RbLiCoCl4 in P21/m, monoclinic by r2SCAN+U+rVV10 → calculated band gap 3.4 eV